{"formula": "AlScGaN3", "sg": "I4mm, no. 107", "xc": "PBEsol", "cell volume V [Å³]": 117.0, "number of formula units Z": 2}